Simulation summary

Crystal  Symmetry  System  Theory  Remark  Result
CuS2 (copper sulfide)  R-3m, no. 166  -  DFT-LDA  -  DOS within ~0.2 eV of EF 0.550 states/eV per atom; average electron speed at the Fermi level 6.110 10⁵ m/s
Y2(CN2)3  C2/m, no. 12  Y vacancy  HSE06 hybrid DFT  further charges may be stable  (−1/−2) defect level above the top of the valence band 1.13 eV; (−1/−2) defect level below the bottom of the conduction band 2.43 eV; (−2/−3) defect level above the top of the valence band 1.39 eV; (−2/−3) defect level below the bottom of the conduction band 2.18 eV
a-Hf18.18N18.18O45.45Si18.18  -  Mn incorporated on the Si site, mean over sites  HSE06 hybrid DFT  this method missed its lab check in oxides; a learned potential made the glass; only 1 of 6 sites gave a value  E_vert(0→+1) referenced to the valence band maximum -0.24 eV; vertical CTL (0 → +1) depth from the CBM 4.51 eV
Y2Au/Ge(110) interface  -  -  r2SCAN meta-GGA  -  specific interfacial energy -0.92 J m⁻²
P-3m1 TiSe2(0001) on C2/c Nb2O5(001)  -  -  r2SCAN+rVV10 with HSE06 band edges  this method failed a lab check: a barrier's change between two metals on one substrate  Schottky barrier Φn 0.934 eV; Schottky barrier Φp 3.17 eV
MgZnSe2 (magnesium zinc selenide)  P-4m2, no. 115  -  r2SCAN meta-GGA  -  n (E ⊥ c) 2.293; refractive index for polarisation parallel to the c-axis 2.262
CaAu2Sn intermetallic  Fm-3m, no. 225  -  r2SCAN meta-GGA  -  N(EF) 0.34 per eV per atom
SnGeVO6  P42nm, no. 102  -  r2SCAN+U  -  V-site Vzz 8.95 ×10²¹ V/m²; asymmetry parameter of the electric field gradient at V 0.21; magnitude of the V quadrupole coupling constant 11.3 MHz; V NQR frequency ν_NQR (highest line) 2.40 MHz